formula  symmetry  method  resistivity at 300 K [μΩ cm]  experimental value
ScNi4As2  P42/mnm, tetragonal  DFT-r2SCAN  36.0  -
CrB-type zirconium monosilicide  -  DFT-PBEsol  11.9  ZrSi (phase not stated): resistivity = 49 μΩ cm (298 K)